DFT results

Task: estimate the SevenNet-0 (machine-learned potential) result for hexagonal strontium palladium oxide SrPdO$_3$ in P6$_3$22.
Answer: conventional cell volume 157.5 Å³ and number of atoms in the cell 10

Task: estimate the r²SCAN result for trigonal GeMoNa$_2$O$_6$ in P$\bar{3}$1c.
Answer: conventional cell volume 238.0 Å³ and number of formula units Z 2

Task: estimate the r²SCAN0 result for hexagonal zirconium chloride ZrCl$_3$ in P6$_3$/mcm.
Answer: conventional cell volume (Z = 2) 229.4 Å³

Q: What does r²SCAN give for cubic yttrium silicide Y$_4$Si$_3$ in I$\bar{4}$3d?
A: The conventional cell volume is 680.1 Å³ and the number of atoms in the cell is 28.

Task: estimate the r²SCAN-L result for rhombohedral AsTeY$_2$ in R$\bar{3}$m.
Answer: conventional cell volume (hexagonal axes) 321.5 Å³ and number of formula units Z 3

Q: What does PBEsol give for CsCl-type RhMg in Pm-3m?
A: The conventional cell volume is 29.31 Å³ and the number of atoms in the cell is 2.

Task: estimate the r²SCAN result for Ca2ZrO4 in Pbam.
Answer: conventional cell volume (Z = 2) 185.1 Å³ and volume per atom 13.22 Å³

Task: estimate the LDA result for trigonal B$_2$GaN$_2$P in P3m1.
Answer: conventional cell volume 125.0 Å³, number of atoms in the cell 12 and volume per atom 10.41 Å³

Task: estimate the r²SCAN result for cubic lithium thallium arsenide Li$_2$TlAs in Fm$\bar{3}$m.
Answer: conventional cell volume 300.4 Å³ and number of atoms in the cell 16

Task: estimate the PBEsol result for HfGeW2O10 in Pmm2.
Answer: conventional cell volume (Z = 1) 175.7 Å³

Task: estimate the r²SCAN result for orthorhombic B$_4$CY$_2$ in Immm.
Answer: conventional cell volume 163.1 Å³ and number of atoms in the cell 14

Q: What does rVV10 give for monoclinic AlF$_2$GaS$_2$ in Pm?
A: The conventional cell volume is 116.7 Å³ and the number of formula units Z is 1.

Task: estimate the r²SCAN result for orthorhombic Ag-Ga-Al compound AgGa$_6$Al$_3$ in Cmc2$_1$.
Answer: conventional cell volume 753.2 Å³, number of formula units Z 4 and volume per atom 18.83 Å³

Task: estimate the PBEsol result for tetragonal CuIn$_3$P$_2$Te$_2$ in P$\bar{4}$m2.
Answer: conventional cell volume (Z = 1) 219.5 Å³ and volume per atom 27.44 Å³

Task: estimate the r²SCAN result for orthorhombic As$_2$La$_3$Sb in Immm.
Answer: conventional cell volume (12 atoms) 379.5 Å³

Task: estimate the r²SCAN result for orthorhombic zirconium aluminum silicide Zr$_2$AlSi$_2$ in Immm.
Answer: conventional cell volume 171.7 Å³ and number of formula units Z 2